Computed values

compound, space group, system, theory, remark, result
MnSr3N3, P6_3/m, ferromagnetic (0001) planes stacked antiferromagnetically, HSE06, -, total magnetic moment per atom 0.00 μB per atom
Ga6Cu5, Immm, -, r2SCAN, -, "real part ε1 of the complex permittivity for 633 nm light -30; optical dielectric constant (imaginary part, 633 nm) 31"
high-temperature barium metasilicate, -, V_Si, HSE06, -, trap level Et − Ev (2+/+) 1.11 eV; trap depth Ec − Et (2+/+) 5.28 eV; trap level Et − Ev (+/0) 1.99 eV; trap depth Ec − Et (+/0) 4.40 eV; trap level Et − Ev (0/-) 2.08 eV; trap depth Ec − Et (0/-) 4.31 eV
Sn4C2O12P2, P2_1/c, -, HSE06, -, calculated Eg 3.29 eV
NiV3(PO4)4, Pm, -, r2SCAN+U, -, bulk elastic modulus 68 GPa
Hg4SSe2Te, P1, "neutral Hg vacancy (next to 1 S, 1 Se and 2 Te), 32-atom cell, from the pure elements", MS1, doubtful: it includes the strain energy of another functional's geometry, formation energy E_f 1.75 eV
CaNi2O5, Pmmn, -, r2SCAN+U, -, square root of the a-axis mean-square displacement of Ca at 298 K 0.075 Å; rms displacement of Ca along the b axis at 298 K 0.126 Å; Ca c-axis RMS displacement at 298 K 0.093 Å; square root of the a-axis mean-square displacement of Ni at 298 K 0.067 Å; rms displacement of Ni along the b axis at 298 K 0.065 Å; Ni c-axis RMS displacement at 298 K 0.081 Å
GaP (100)/TlSe (110) heterojunction, -, -, r2SCAN+rVV10 with HSE06 band edges, -, VBO (GaP relative to TlSe) -0.09 eV; CBO (GaP relative to TlSe) 1.60 eV